Computed values

crystal, space group, case, theory, result
In1 Mn2 Pt9, #123, -, r2SCAN, ⟨q_Bader⟩(Mn) 1.13 e; ⟨q_Bader⟩(Pt) -0.38 e; ⟨q_Bader⟩(In) 1.14 e
Ag2 Ge1 Mn1 Te4, #31, -, r²SCAN+rVV10, electron effective mass m_n* (density of states) 1.1 m0; conduction band effective density of states N_c at 300 K 2.8e+19 cm^-3; energy separation to the next conduction band of the same spin 0.00 eV; hole effective mass 0.66 m0; effective hole mass for density of states calculations 1.0 m0; 300 K effective density of valence-band states N_V 2.6e+19 cm^-3
scandium chromite, #62, -, r²SCAN+U, maximum phonon frequency 756 1/cm; frequency of the highest longitudinal optical (LO) mode at the Γ point 756 1/cm; phonon band center 395 1/cm; Debye characteristic temperature from the first moment of the phonon spectrum 758 K; largest gap in the vibrational density of states (VDOS) 28 1/cm; zero-point energy 73.4 meV/atom
Ba2 O8 Te3, #15, -, r²SCAN and r²SCAN+rVV10, maximum polar-mode LO frequency ω_LO 783 1/cm
Cu1 Ga1 S1 Se1, #24, "N dopant on a Se site (NSe), at the chemical potential limit most favorable to the defect", r²SCAN with HSE06 band edges, defect formation energy of the 0 charge state for E_F at the valence band edge 2.61 eV; defect formation energy of the -1 charge state for E_F at the valence band edge 2.67 eV
Cl2 Co1 H2 Mg1 O2, #156, -, r²SCAN+U+rVV10, electron effective mass m_n* (density of states) 12 m0; conduction band effective density of states N_c at 300 K 1e+21 cm^-3; energy separation to the next conduction band of the same spin 0.47 eV; opposite-spin CB edge relative to the overall CB minimum 0.79 eV; hole effective mass 2.5 m0; effective hole mass for density of states calculations 3.6 m0
Ba3 O9 Sc1 Zr2, #164, "K dopant on a Ba site (KBa) (site 2 of 2), 1 out of 6", HSE06, ΔE_sub 5.38 eV
2H-tungsten disulphide, -, W self-interstitial (W(i)), DD-RSH-CAM, triple donor level (+3/+2) above E_v 0.27 eV; triple donor level (+3/+2) below E_c 1.35 eV; double donor level (+2/+1) above E_v 0.79 eV; double donor level (+2/+1) below E_c 0.82 eV; donor level (+1/0) above E_v 1.08 eV; donor level (+1/0) below E_c 0.53 eV
Co3 Fe4, #12, -, r2SCAN, net spin moment 2.41 μB per atom
Sc3 Se4, #12, -, r2SCAN, unscreened plasma frequency 3.1 eV; Fermi velocity v_F (rms) 0.49 ×10⁶ m/s; Allen–Dynes logarithmically averaged phonon energy 19 meV; root-mean-square phonon energy ħω_2 weighted by electron–phonon coupling 22 meV; electron-phonon coupling constant λ times mean square phonon energy 130 meV²; phonon energy at which the cumulative electron-phonon coupling λ(ω) reaches half its total 21 meV
Ag1 Cr1 F6 Mg1, #163, at a temperature of 300 K, r²SCAN+U, frequency at 50% cumulative lattice thermal conductivity 57 1/cm; frequency at 90% cumulative lattice thermal conductivity 257 1/cm
Co1 Cu2 Sc8, #12, -, r2SCAN, average volume per atom 20.0 Å³/atom